First-principles data

## HgZn2Se3 (Cc)
r²SCAN+rVV10 results
effective hole mass along a direction tilted 13° from the normal to the a–b plane: 0.51 m0
mh* (13° from a): 0.73 m0
hole eff. mass (b direction): 0.97 m0